Ta2W5 (C2/m) was studied in r²SCAN, where its volume of the unit cell equals 229.5 Å³ and its number of formula units Z equals 2.
triclinic Ba7BiCu4Ir4O24 (P1) was studied in HSE06, where its volume of the unit cell equals 532.4 Å³, its number of formula units Z equals 1 and its volume per atom equals 13.31 Å³.
rhombohedral magnesium mercury oxide (MgHgO2) (R-3m) was studied in SevenNet-0 (machine-learned potential), where its unit cell volume (hexagonal axes) equals 167.2 Å³ and its number of atoms in the cell equals 12.
Cr3N2 (R-3m) was studied in rVV10, where its unit-cell volume (hexagonal axes) equals 135.9 Å³, its number of atoms in the cell equals 15 and its volume per atom equals 9.058 Å³.
BaZn3In (I4mm) was studied in LDA, where its unit cell volume (10 atoms) equals 217.2 Å³ and its volume per atom equals 21.72 Å³.
Within rVV10, Sn2Se3Te (P3m1) is found to have a unit-cell volume of 171.2 Å³ and a number of formula units Z of 1.
cubic intermetallic ZrPd3 (Pm-3m) was studied in SCAN, where its volume of the conventional unit cell equals 63.21 Å³ and its number of atoms in the cell equals 4.
Within PBEsol, rhombohedral BaSrHf2Pt4Bi4 (R3m) is found to have a unit cell volume (hexagonal axes) of 938.5 Å³, a number of formula units Z of 3 and a volume per atom of 26.07 Å³.